{"formula": "HfSiNO glass (atomic ratio Hf:Si:N:O = 18.2:18.2:18.2:45.5)", "case": "F_{O}, arithmetic mean over sites, Fermi level at EV, with respect to molecular F2 and molecular O2", "xc": "HSE06", "remark": "this method failed its lab check in oxides; a learned potential made the glass; the carrier often lies away from the defect", "formation energy E^f[X^q] at q = 0 [eV]": 1.51}
{"formula": "AlO glass (atomic ratio Al:O = 40:60)", "case": "La_{Al}, mean over sites, Fermi level at the valence band's top, against double hcp La and fcc Al", "xc": "r2SCAN", "remark": "the same calculation in HSE06 failed its lab check; a learned potential made the glass", "formation energy E^f[X^q] at q = +1 [eV]": 0.67, "formation energy E^f[X^q] at q = 0 [eV]": 0.50, "formation energy E^f[X^q] at q = -1 [eV]": 5.12}
{"formula": "amorphous In2O3", "case": "Mg on In's site, mean over sites, Fermi level at the valence band's top, against hcp Mg and tetragonal In", "xc": "r2SCAN", "remark": "the same calculation in HSE06 failed its lab check; a learned potential made the glass", "formation energy E^f[X^q] at q = 0 [eV]": -0.48, "formation energy E^f[X^q] at q = -1 [eV]": -0.26}
{"formula": "amorphous La2Si2O7", "case": "H on O's site, mean over sites, Fermi level at the valence band's top, against H2 molecules and O2 molecules", "xc": "HSE06", "remark": "this method failed its lab check; a learned potential made the glass", "formation energy E^f[X^q] at q = +1 [eV]": 1.13, "formation energy E^f[X^q] at q = 0 [eV]": 6.20, "formation energy E^f[X^q] at q = -1 [eV]": 10.11}
{"formula": "YO glass (atomic ratio Y:O = 40:60)", "case": "Bi_{Y}, site-averaged, EF at the VBM, relative to rhombohedral Bi and hcp Y", "xc": "r2SCAN", "remark": "the same calculation in HSE06 failed its lab check; a learned potential made the glass", "formation energy E^f[X^q] at q = +2 [eV]": 4.96, "formation energy E^f[X^q] at q = +1 [eV]": 5.81, "formation energy E^f[X^q] at q = 0 [eV]": 6.37, "formation energy E^f[X^q] at q = -1 [eV]": 9.60}
{"formula": "KCl", "case": "neutral Cl vacancy, rock-salt, charge 0, unpaired electrons: 1", "xc": "RPA+ on r²SCAN's orbitals", "remark": "this method missed its lab check", "formation energy relative to ½ Cl2(g) [eV]": 4.95}
{"formula": "Si3N4 glass", "case": "Nb_{Si}, site-averaged, EF at the VBM, referenced to bcc Nb and elemental Si", "xc": "r2SCAN", "remark": "the same calculation in HSE06 failed its lab check in oxides; a learned potential made the glass", "formation energy E^f[X^q] at q = +1 [eV]": 0.19, "formation energy E^f[X^q] at q = 0 [eV]": 1.59, "formation energy E^f[X^q] at q = -1 [eV]": 3.58}
{"formula": "AlMgO glass (atomic ratio Al:Mg:O = 28.6:14.3:57.1)", "case": "Na_{i}, site-averaged, EF at the VBM, referenced to bcc Na", "xc": "r2SCAN", "remark": "the same calculation in HSE06 failed its lab check; a learned potential made the glass", "formation energy E^f[X^q] at q = +1 [eV]": -2.25, "formation energy E^f[X^q] at q = 0 [eV]": 1.94}
{"formula": "LaHfO glass (atomic ratio La:Hf:O = 18.2:18.2:63.6)", "case": "O_{i}, site average at EF = Ev, μ from the O2 molecule", "xc": "r2SCAN", "remark": "the same calculation in HSE06 failed its lab check; a learned potential made the glass", "formation energy E^f[X^q] at q = +1 [eV]": 0.03, "formation energy E^f[X^q] at q = 0 [eV]": 0.06, "formation energy E^f[X^q] at q = -1 [eV]": 1.27, "formation energy E^f[X^q] at q = -2 [eV]": 1.88}
{"formula": "TiO glass (atomic ratio Ti:O = 33.3:66.7)", "case": "Ag_{i}, averaged over sites, Fermi level at top of valence band, silver in equilibrium with its fcc metal", "xc": "r2SCAN", "remark": "the same calculation in HSE06 failed its lab check; a learned potential made the glass", "formation energy E^f[X^q] at q = +2 [eV]": -1.41, "formation energy E^f[X^q] at q = +1 [eV]": -0.77, "formation energy E^f[X^q] at q = 0 [eV]": 2.10, "formation energy E^f[X^q] at q = -1 [eV]": 5.06}
{"formula": "ZrSiO glass (atomic ratio Zr:Si:O = 16.7:16.7:66.7)", "case": "H_{i}, site average at EF = Ev, μ from the H2 molecule", "xc": "HSE06", "remark": "this method failed its lab check; a learned potential made the glass; the carrier often lies away from the defect", "formation energy E^f[X^q] at q = 0 [eV]": 1.21}
{"formula": "ScO glass (atomic ratio Sc:O = 40:60)", "case": "H_{i}, site average at EF = Ev, μ from the H2 molecule", "xc": "r2SCAN", "remark": "the same calculation in HSE06 failed its lab check; a learned potential made the glass", "formation energy E^f[X^q] at q = +1 [eV]": -2.40, "formation energy E^f[X^q] at q = 0 [eV]": 1.68, "formation energy E^f[X^q] at q = -1 [eV]": 3.40}